{"formula": "Ba2Pt6GaSn", "sg": "No. 12", "xc": "r2SCAN", "46 component of the elastic stiffness tensor in Voigt notation [GPa]": -4.3}
{"formula": "MgHf5N6", "sg": "No. 12", "xc": "r2SCAN", "11 component of the elastic stiffness tensor in Voigt notation [GPa]": 496, "12 component of the elastic stiffness tensor in Voigt notation [GPa]": 132, "13 component of the elastic stiffness tensor in Voigt notation [GPa]": 152, "22 component of the elastic stiffness tensor in Voigt notation [GPa]": 499, "23 component of the elastic stiffness tensor in Voigt notation [GPa]": 156, "33 component of the elastic stiffness tensor in Voigt notation [GPa]": 469}
{"formula": "C2H6ONCl", "sg": "No. 11", "xc": "r²SCAN+rVV10", "11 component of the elastic stiffness tensor in Voigt notation [GPa]": 43.6, "12 component of the elastic stiffness tensor in Voigt notation [GPa]": 3.9, "13 component of the elastic stiffness tensor in Voigt notation [GPa]": 25.3, "22 component of the elastic stiffness tensor in Voigt notation [GPa]": 22.0, "23 component of the elastic stiffness tensor in Voigt notation [GPa]": 7.0, "33 component of the elastic stiffness tensor in Voigt notation [GPa]": 51.2}
{"formula": "Ba3MoO6", "sg": "No. 14", "xc": "r2SCAN", "11 component of the elastic stiffness tensor in Voigt notation [GPa]": 142, "12 component of the elastic stiffness tensor in Voigt notation [GPa]": 104, "13 component of the elastic stiffness tensor in Voigt notation [GPa]": 75.7, "22 component of the elastic stiffness tensor in Voigt notation [GPa]": 138, "23 component of the elastic stiffness tensor in Voigt notation [GPa]": 62.2, "33 component of the elastic stiffness tensor in Voigt notation [GPa]": 165}
{"formula": "Pd6AuBi", "sg": "No. 225", "xc": "r2SCAN", "11 component of the elastic stiffness tensor in Voigt notation [GPa]": 181, "12 component of the elastic stiffness tensor in Voigt notation [GPa]": 151, "44 component of the elastic stiffness tensor in Voigt notation [GPa]": 59.3}
{"formula": "Cu6TiGeS8", "sg": "No. 216", "xc": "r2SCAN", "11 component of the elastic stiffness tensor in Voigt notation [GPa]": 104, "12 component of the elastic stiffness tensor in Voigt notation [GPa]": 76.9, "44 component of the elastic stiffness tensor in Voigt notation [GPa]": 32.3}
{"formula": "Ti4NiPd", "sg": "P4/mmm", "xc": "r2SCAN", "11 component of the elastic stiffness tensor in Voigt notation [GPa]": 247, "12 component of the elastic stiffness tensor in Voigt notation [GPa]": 90.4, "13 component of the elastic stiffness tensor in Voigt notation [GPa]": 129, "33 component of the elastic stiffness tensor in Voigt notation [GPa]": 178, "44 component of the elastic stiffness tensor in Voigt notation [GPa]": 82.2, "66 component of the elastic stiffness tensor in Voigt notation [GPa]": 62.4}
{"formula": "LaAgGa2Al4", "sg": "P4/mmm", "xc": "r2SCAN", "11 component of the elastic stiffness tensor in Voigt notation [GPa]": 118, "12 component of the elastic stiffness tensor in Voigt notation [GPa]": 57.7, "13 component of the elastic stiffness tensor in Voigt notation [GPa]": 62.0, "33 component of the elastic stiffness tensor in Voigt notation [GPa]": 148, "44 component of the elastic stiffness tensor in Voigt notation [GPa]": 61.2, "66 component of the elastic stiffness tensor in Voigt notation [GPa]": 41.1}
{"formula": "Ba3LaBiS6", "sg": "R-3c", "xc": "r²SCAN+rVV10", "11 component of the elastic stiffness tensor in Voigt notation [GPa]": 78.9, "12 component of the elastic stiffness tensor in Voigt notation [GPa]": 31.9, "13 component of the elastic stiffness tensor in Voigt notation [GPa]": 30.1, "33 component of the elastic stiffness tensor in Voigt notation [GPa]": 99.9, "44 component of the elastic stiffness tensor in Voigt notation [GPa]": 29.8, "14 component of the elastic stiffness tensor in Voigt notation [GPa]": 4.8}
{"formula": "LaMg11Zn", "sg": "No. 12", "xc": "r2SCAN", "11 component of the elastic stiffness tensor in Voigt notation [GPa]": 77.3, "12 component of the elastic stiffness tensor in Voigt notation [GPa]": 22.0, "13 component of the elastic stiffness tensor in Voigt notation [GPa]": 23.3, "22 component of the elastic stiffness tensor in Voigt notation [GPa]": 81.5, "23 component of the elastic stiffness tensor in Voigt notation [GPa]": 26.4, "33 component of the elastic stiffness tensor in Voigt notation [GPa]": 79.8}
{"formula": "Sr2Rh3O8", "sg": "C2/m", "xc": "r2SCAN", "46 component of the elastic stiffness tensor in Voigt notation [GPa]": 1.9}
{"formula": "Rh6Zn5Ge", "sg": "No. 65", "xc": "r2SCAN", "44 component of the elastic stiffness tensor in Voigt notation [GPa]": 109, "55 component of the elastic stiffness tensor in Voigt notation [GPa]": 108, "66 component of the elastic stiffness tensor in Voigt notation [GPa]": 64.3}
{"formula": "Sr12Au6In", "sg": "Im-3", "xc": "r2SCAN", "11 component of the elastic stiffness tensor in Voigt notation [GPa]": 39.1, "12 component of the elastic stiffness tensor in Voigt notation [GPa]": 12.7, "44 component of the elastic stiffness tensor in Voigt notation [GPa]": 5.5}
{"formula": "HfZrFeSi2", "sg": "No. 12", "xc": "r2SCAN", "11 component of the elastic stiffness tensor in Voigt notation [GPa]": 276, "12 component of the elastic stiffness tensor in Voigt notation [GPa]": 123, "13 component of the elastic stiffness tensor in Voigt notation [GPa]": 42.8, "22 component of the elastic stiffness tensor in Voigt notation [GPa]": 253, "23 component of the elastic stiffness tensor in Voigt notation [GPa]": 93.9, "33 component of the elastic stiffness tensor in Voigt notation [GPa]": 293}
{"formula": "Ti3GaC2 MAX phase", "xc": "r2SCAN", "11 component of the elastic stiffness tensor in Voigt notation [GPa]": 383, "12 component of the elastic stiffness tensor in Voigt notation [GPa]": 85.1, "13 component of the elastic stiffness tensor in Voigt notation [GPa]": 76.3, "33 component of the elastic stiffness tensor in Voigt notation [GPa]": 318, "44 component of the elastic stiffness tensor in Voigt notation [GPa]": 126}
{"formula": "CsLiSO3·2H2O", "sg": "No. 8", "xc": "r2SCAN", "44 component of the elastic stiffness tensor in Voigt notation [GPa]": 6.9, "55 component of the elastic stiffness tensor in Voigt notation [GPa]": 8.2, "66 component of the elastic stiffness tensor in Voigt notation [GPa]": 5.8, "15 component of the elastic stiffness tensor in Voigt notation [GPa]": 0.5, "25 component of the elastic stiffness tensor in Voigt notation [GPa]": -1.4, "35 component of the elastic stiffness tensor in Voigt notation [GPa]": -0.3}
{"formula": "C2H6BaN8O4", "sg": "No. 15", "xc": "r²SCAN+rVV10", "11 component of the elastic stiffness tensor in Voigt notation [GPa]": 99.0, "12 component of the elastic stiffness tensor in Voigt notation [GPa]": 21.1, "13 component of the elastic stiffness tensor in Voigt notation [GPa]": 28.7, "22 component of the elastic stiffness tensor in Voigt notation [GPa]": 44.1, "23 component of the elastic stiffness tensor in Voigt notation [GPa]": 24.8, "33 component of the elastic stiffness tensor in Voigt notation [GPa]": 75.0}
{"formula": "Ba2Co2Ge2N", "sg": "No. 2", "xc": "r2SCAN", "44 component of the elastic stiffness tensor in Voigt notation [GPa]": 27.8, "55 component of the elastic stiffness tensor in Voigt notation [GPa]": 24.5, "66 component of the elastic stiffness tensor in Voigt notation [GPa]": 27.1, "14 component of the elastic stiffness tensor in Voigt notation [GPa]": -2.2, "15 component of the elastic stiffness tensor in Voigt notation [GPa]": -4.2, "16 component of the elastic stiffness tensor in Voigt notation [GPa]": -15.5}
{"formula": "CaPdIn5", "sg": "No. 123", "xc": "r2SCAN", "11 component of the elastic stiffness tensor in Voigt notation [GPa]": 105, "12 component of the elastic stiffness tensor in Voigt notation [GPa]": 28.5, "13 component of the elastic stiffness tensor in Voigt notation [GPa]": 39.1, "33 component of the elastic stiffness tensor in Voigt notation [GPa]": 91.7, "44 component of the elastic stiffness tensor in Voigt notation [GPa]": 23.1, "66 component of the elastic stiffness tensor in Voigt notation [GPa]": 25.2}
{"formula": "BaZnSiS4", "sg": "No. 43", "xc": "r²SCAN+rVV10", "11 component of the elastic stiffness tensor in Voigt notation [GPa]": 83.5, "12 component of the elastic stiffness tensor in Voigt notation [GPa]": 29.0, "13 component of the elastic stiffness tensor in Voigt notation [GPa]": 25.1, "22 component of the elastic stiffness tensor in Voigt notation [GPa]": 53.0, "23 component of the elastic stiffness tensor in Voigt notation [GPa]": 29.9, "33 component of the elastic stiffness tensor in Voigt notation [GPa]": 83.2}
{"formula": "AuAsOS", "sg": "No. 4", "xc": "r2SCAN", "46 component of the elastic stiffness tensor in Voigt notation [GPa]": 1.8}
{"formula": "La2PdGe2", "sg": "No. 12", "xc": "r2SCAN", "11 component of the elastic stiffness tensor in Voigt notation [GPa]": 120, "12 component of the elastic stiffness tensor in Voigt notation [GPa]": 57.0, "13 component of the elastic stiffness tensor in Voigt notation [GPa]": 46.2, "22 component of the elastic stiffness tensor in Voigt notation [GPa]": 131, "23 component of the elastic stiffness tensor in Voigt notation [GPa]": 56.1, "33 component of the elastic stiffness tensor in Voigt notation [GPa]": 126}
{"formula": "SrMg8Ag4", "sg": "No. 139", "xc": "r2SCAN", "11 component of the elastic stiffness tensor in Voigt notation [GPa]": 99.4, "12 component of the elastic stiffness tensor in Voigt notation [GPa]": 20.0, "13 component of the elastic stiffness tensor in Voigt notation [GPa]": 29.2, "33 component of the elastic stiffness tensor in Voigt notation [GPa]": 98.9, "44 component of the elastic stiffness tensor in Voigt notation [GPa]": 12.1, "66 component of the elastic stiffness tensor in Voigt notation [GPa]": 14.6}
{"formula": "Na3SrB5O10", "sg": "No. 2", "xc": "r2SCAN", "44 component of the elastic stiffness tensor in Voigt notation [GPa]": 27.5, "55 component of the elastic stiffness tensor in Voigt notation [GPa]": 33.8, "66 component of the elastic stiffness tensor in Voigt notation [GPa]": 21.4, "14 component of the elastic stiffness tensor in Voigt notation [GPa]": 7.0, "15 component of the elastic stiffness tensor in Voigt notation [GPa]": -0.2, "16 component of the elastic stiffness tensor in Voigt notation [GPa]": 11.8}